Computed values

Calculations on 1T-PdSe₂ with PBEsol+DMFT yield an electronic heat capacity coefficient γ of 3.120 mJ/(mol K²).
Calculations on PdCN₂ (Cmcm, no. 63) (on the lattice of NiCN2) with PBEsol+DMFT yield an electronic heat capacity coefficient γ of 2.408 mJ/(mol K²).
Calculations on Co₄Ga₃Pb (R3̄m, no. 166) with PBEsol+DMFT yield an electronic heat capacity coefficient γ of 17.912 mJ/(mol K²).
Calculations on NiRu₇ (Fm3̄m, no. 225) with PBEsol+DMFT yield an electronic heat capacity coefficient γ of 21.032 mJ/(mol K²).
With PBEsol+DMFT, we obtain for NbFe₆Ge₄Si₂ (P6/mmm, no. 191) an electronic heat capacity coefficient γ of 160.3 mJ/(mol K²).
Calculations on TiPd₅P (P4/mmm, no. 123) with PBEsol+DMFT yield an electronic heat capacity coefficient γ of 8.729 mJ/(mol K²).
With PBEsol+DMFT, we obtain for Mo₂CrRuN₄ (P3m1, no. 156) an electronic heat capacity coefficient γ of 17.648 mJ/(mol K²).
With PBEsol+DMFT, we obtain for NiAuCuIn (P42/mmc) an electronic heat capacity coefficient γ of 5.188 mJ/(mol K²).
With PBEsol+DMFT, we obtain for a film, in (001) orientation, of Co₃PtNi₂ (about 10 Å thick, with Ru for the outermost Co) an electronic heat capacity coefficient γ of 84.60 mJ/(mol K²).
With PBEsol+DMFT, we obtain for MoCS (Cmc2₁, no. 36) an electronic heat capacity coefficient γ of 1.551 mJ/(mol K²).
Calculations on B2 RhAl (Pm-3m) with PBEsol+DMFT yield an electronic heat capacity coefficient γ of 1.180 mJ/(mol K²).
Calculations on ordered TiBr₂.₅I₀.₅ (Amm2, no. 38) with PBEsol+DMFT yield an electronic heat capacity coefficient γ of 19.556 mJ/(mol K²).
Calculations on LuIrCoIn (F4̄3m, no. 216) with PBEsol+DMFT yield an electronic heat capacity coefficient γ of 5.204 mJ/(mol K²).
With PBEsol+DMFT, we obtain for Pd (Fm-3m) an electronic heat capacity coefficient γ of 6.704 mJ/(mol K²). Experiment gives it a Sommerfeld coefficient of 9.45 mJ/(mol K²).
Calculations on Nb₃Ru₄Pt (I4/mmm, no. 139) with PBEsol+DMFT yield an electronic heat capacity coefficient γ of 10.528 mJ/(mol K²).
With PBEsol+DMFT, we obtain for L10 NiPt (P4/mmm) an electronic heat capacity coefficient γ of 14.276 mJ/(mol K²). When Pt0.5Ni0.5 (alloy, disordered fcc, Fm-3m) is measured, the Sommerfeld coefficient is 12.81 mJ/(mol K²) (polycrystal, disordered, low-temperature specific heat).
Calculations on Nb₆As₅P (P6̄2m, no. 189) with PBEsol+DMFT yield an electronic heat capacity coefficient γ of 5.05 mJ/(mol K²).
Calculations on Pd₂Pt₂Al (I4/mmm, no. 139) (+1% uniaxial strain along [100]) with PBEsol+DMFT yield an electronic heat capacity coefficient γ of 11.825 mJ/(mol K²).
With PBEsol+DMFT, we obtain for Ni8Cu (I4/mmm) an electronic heat capacity coefficient γ of 179.46 mJ/(mol K²).
With PBEsol+DMFT, we obtain for Ba₂CoCuN (P4/mmm, no. 123) an electronic heat capacity coefficient γ of 19.605 mJ/(mol K²).
Calculations on Y₃Ru₂In (P4/mmm, no. 123) (+2% biaxial strain in the (110) plane, other dimensions held) with PBEsol+DMFT yield an electronic heat capacity coefficient γ of 8.544 mJ/(mol K²).
Calculations on Ti₄MoC₂N₃ (R3m, no. 160) with PBEsol+DMFT yield an electronic heat capacity coefficient γ of 9.58 mJ/(mol K²).
With PBEsol+DMFT, we obtain for Sc2FeZnC (C2/m) an electronic heat capacity coefficient γ of 3.700 mJ/(mol K²).
With PBEsol+DMFT, we obtain for Cr₂AlB₂ MAB phase an electronic heat capacity coefficient γ of 6.695 mJ/(mol K²).
Calculations on C15 LaNi2 (Fd-3m) with PBEsol+DMFT yield an electronic heat capacity coefficient γ of 3.369 mJ/(mol K²). In experiments on LaNi2 (phase not stated), the Sommerfeld coefficient is 12.519 mJ/(mol K²) (low-temperature heat capacity).
With PBEsol+DMFT, we obtain for MoTlOF₂ (Imma, no. 74) (Imma order) an electronic heat capacity coefficient γ of 17.040 mJ/(mol K²).
Calculations on CaNiSiGe2 (I4mm) (on the lattice of CaPtSiGe2) with PBEsol+DMFT yield an electronic heat capacity coefficient γ of 5.000 mJ/(mol K²).
With PBEsol+DMFT, we obtain for Ti₃RuCoCu (I4/mmm, no. 139) (-1.5% biaxial strain in the (001) plane) an electronic heat capacity coefficient γ of 22.662 mJ/(mol K²).
Calculations on Ti₂NiZn₅ (I4/mmm, no. 139) (-1% biaxial strain in the (110) plane) with PBEsol+DMFT yield an electronic heat capacity coefficient γ of 19.256 mJ/(mol K²).
Calculations on RuBiPb (Fdd2, no. 43) with PBEsol+DMFT yield an electronic heat capacity coefficient γ of 6.909 mJ/(mol K²).
Calculations on Hf₃Ti₃CoSeS (P6̄, no. 174) (+1.6% biaxial strain in the (0001) plane) with PBEsol+DMFT yield an electronic heat capacity coefficient γ of 16.011 mJ/(mol K²).
With PBEsol+DMFT, we obtain for TiNiGe (Pnma) (-0.75% biaxial strain in the (001) plane) an electronic heat capacity coefficient γ of 0.912 mJ/(mol K²).